Simulation summary

When hexagonal AgNb3Se6 (space group P6_3/mcm) is calculated with r2SCAN, the 4d-projected electron count per Ag site in the occupied bands is 9.8, the mean energy of the filled silver 4d states measured from the Fermi level is -3.96 eV, the 4d-projected electron count per Nb site in the occupied bands is 4.1, the mean energy of the filled niobium 4d states measured from the Fermi level is -2.71 eV, the 4p-projected electron count per Se site in the occupied bands is 4.4 and the mean energy of the filled selenium 4p states measured from the Fermi level is -3.26 eV. We ran r2SCAN on tetragonal Ti2NbAuC (space group P4/mmm) and found that its 3d-projected electron count per Ti site in the occupied bands is 2.8, its mean energy of the filled titanium 3d states measured from the Fermi level is -2.13 eV, its 4d-projected electron count per Nb site in the occupied bands is 4.2, its mean energy of the filled niobium 4d states measured from the Fermi level is -2.62 eV, its 5d-projected electron count per Au site in the occupied bands is 9.5 and its mean energy of the filled gold 5d states measured from the Fermi level is -5.03 eV. When FeP2TeO8 (space group P-1) is calculated with r²SCAN+U, the 5p-projected electron count per Te site in the occupied bands is 1.8, the occupied Te 5p band center relative to the valence band maximum is -6.97 eV, the 2p-projected electron count per O site in the occupied bands is 4.9 and the occupied O 2p band center relative to the valence band maximum is -4.69 eV. We ran r2SCAN on cubic TaMnRuGe (space group F-43m) and found that its 4s-projected electron count per Ge site in the occupied bands is 1.3, its occupied Ge 4s band center relative to the valence band maximum is -10.58 eV, its 4p-projected electron count per Ge site in the occupied bands is 2.9 and its occupied Ge 4p band center relative to the valence band maximum is -5.00 eV. When rhombohedral SrCr2SnO6 (space group R3) is calculated with r²SCAN+U, the 2p-projected electron count per O site in the occupied bands is 5.1 and the occupied O 2p band center relative to the valence band maximum is -3.20 eV. We ran r2SCAN on K2LiNbO4 (space group C2/m) and found that its 3p-projected electron count per K site in the occupied bands is 6.0, its occupied K 3p band center relative to the valence band maximum is -11.51 eV, its 4d-projected electron count per Nb site in the occupied bands is 2.8, its occupied Nb 4d band center relative to the valence band maximum is -2.21 eV, its 2p-projected electron count per O site in the occupied bands is 5.0 and its occupied O 2p band center relative to the valence band maximum is -1.06 eV. When La4VOSe6 (space group P63mc) is calculated with r2SCAN, the 2p-projected electron count per O site in the occupied bands is 4.7, the occupied O 2p band center relative to the valence band maximum is -4.20 eV, the 4p-projected electron count per Se site in the occupied bands is 4.6 and the occupied Se 4p band center relative to the valence band maximum is -2.51 eV. When monoclinic CaZn2IrO6 (space group C2/c) is calculated with r2SCAN, the 3d-projected electron count per Zn site in the occupied bands is 9.9, the occupied Zn 3d band center relative to the valence band maximum is -5.29 eV, the 5d-projected electron count per Ir site in the occupied bands is 6.1, the occupied Ir 5d band center relative to the valence band maximum is -5.07 eV, the 2p-projected electron count per O site in the occupied bands is 5.1 and the occupied O 2p band center relative to the valence band maximum is -3.35 eV. When hexagonal Zr3PtAl3Ge2 (space group P-62m) is calculated with r2SCAN, the 4d-projected electron count per Zr site in the occupied bands is 3.2, the mean energy of the filled zirconium 4d states measured from the Fermi level is -2.43 eV, the 5d-projected electron count per Pt site in the occupied bands is 8.9, the mean energy of the filled platinum 5d states measured from the Fermi level is -4.86 eV, the 3p-projected electron count per Al site in the occupied bands is 2.2 and the mean energy of the filled aluminum 3p states measured from the Fermi level is -4.12 eV. When rhombohedral LaMg2Cu2Ge2 (space group R-3m) is calculated with r2SCAN, the 5d-projected electron count per La site in the occupied bands is 2.3, the mean energy of the filled lanthanum 5d states measured from the Fermi level is -2.46 eV, the 4f-projected electron count per La site in the occupied bands is 0.2, the mean energy of the filled lanthanum 4f states measured from the Fermi level is -1.92 eV, the 3d-projected electron count per Cu site in the occupied bands is 9.8 and the mean energy of the filled copper 3d states measured from the Fermi level is -3.50 eV. When orthorhombic Sr7CaCo2Fe6O24 (space group Amm2) is calculated with r²SCAN+U, the 3d-projected electron count per Co site in the occupied bands is 6.7, the mean energy of the filled cobalt 3d states measured from the Fermi level is -5.31 eV, the 3d-projected electron count per Fe site in the occupied bands is 5.6, the mean energy of the filled iron 3d states measured from the Fermi level is -6.06 eV, the 2p-projected electron count per O site in the occupied bands is 5.1 and the mean energy of the filled oxygen 2p states measured from the Fermi level is -2.63 eV. We ran r²SCAN+rVV10 on Ba3BiN (space group P63/mmc) and found that its 5p-projected electron count per Ba site in the occupied bands is 6.0, its occupied Ba 5p band center relative to the valence band maximum is -13.27 eV, its 6s-projected electron count per Bi site in the occupied bands is 1.8, its occupied Bi 6s band center relative to the valence band maximum is -9.56 eV, its 6p-projected electron count per Bi site in the occupied bands is 4.8 and its occupied Bi 6p band center relative to the valence band maximum is -1.09 eV. When rhombohedral Cs3Bi3SnS8 (space group R-3m) is calculated with r²SCAN+rVV10, the 5p-projected electron count per Cs site in the occupied bands is 6.0, the occupied Cs 5p band center relative to the valence band maximum is -8.25 eV, the 6s-projected electron count per Bi site in the occupied bands is 2.0, the occupied Bi 6s band center relative to the valence band maximum is -9.54 eV, the 6p-projected electron count per Bi site in the occupied bands is 2.1 and the 5s-projected electron count per Sn site in the occupied bands is 1.2. We ran r²SCAN+rVV10 on Cs2KAu3As2 (space group R-3m) and found that its 4s-projected electron count per As site in the occupied bands is 1.7, its occupied As 4s band center relative to the valence band maximum is -10.13 eV, its 4p-projected electron count per As site in the occupied bands is 4.2 and its occupied As 4p band center relative to the valence band maximum is -1.91 eV. When trigonal Pt3Zn2Al (space group P-3m1) is calculated with r2SCAN, the 5d-projected electron count per Pt site in the occupied bands is 9.2, the mean energy of the filled platinum 5d states measured from the Fermi level is -3.85 eV, the 3d-projected electron count per Zn site in the occupied bands is 10, the mean energy of the filled zinc 3d states measured from the Fermi level is -7.74 eV, the 3p-projected electron count per Al site in the occupied bands is 2.5 and the mean energy of the filled aluminum 3p states measured from the Fermi level is -4.93 eV. We ran r2SCAN on InGa3Sn (space group P-1) and found that its 5s-projected electron count per In site in the occupied bands is 1.3, its mean energy of the filled indium 5s states measured from the Fermi level is -4.63 eV, its 5p-projected electron count per In site in the occupied bands is 1.6, its mean energy of the filled indium 5p states measured from the Fermi level is -3.64 eV, its 4s-projected electron count per Ga site in the occupied bands is 1.2 and its mean energy of the filled gallium 4s states measured from the Fermi level is -5.71 eV.